| formula | symmetry | system | method | result |
|---|---|---|---|---|
| TiAuIn2 | P4/mmm | -2.4% uniaxial strain along [001] | PBEsol+DMFT | largest lasting moment of a d shell in the paramagnet 0.253 μB; largest instantaneous moment of a d shell 1.714 μB; mass enhancement of the quasiparticles 1.234 |
| Zr$_{8}$V | I4/mmm | under biaxial strain of -1.5% in the (001) plane | PBEsol+DMFT | largest lasting moment of a d shell in the paramagnet 1.821 μB; largest instantaneous moment of a d shell 2.503 μB |